Computed values

DFT-r2SCAN gives the (111) surface of Fe3Pt in Fm-3m (ending in Fe over Fe and Pt) a work function of 3.66 eV.
DFT-HSE06 predicts that Cl replacing S (ClS) in a sheet of S2 Zr1 (1/24 substitution) has a work function of 5.23 eV.
r²SCAN+SOC gives As1 La1 Pd1 Rh1 Sb1(100) surface in P4/nmm (13.4-Å-thick slab) a work function of 4.14 eV.
DFT-r2SCAN gives ordered ScSe0.75S0.25(201) surface in Cmmm (Sc-terminated, with Sc2Se3S beneath) a work function of 2.88 eV.
DFT-r2SCAN gives Ru1 Tm1(110) surface in Pm-3m a work function of 3.87 eV.
DFT-r2SCAN gives Hf2 S1(11-20) surface in P6_3/mmc (6.7-Å-thick slab) a work function of 3.43 eV.
HSE12s gives Ir1 Ni5 Zn6(010) surface in Cmmm (6.1-Å-thick slab) a work function of 4.48 eV.
DFT-r2SCAN predicts that the (110) surface of Ca5Pd2Au in I4/mcm (ending in Pd over 2 Ca) has a work function of 3.03 eV.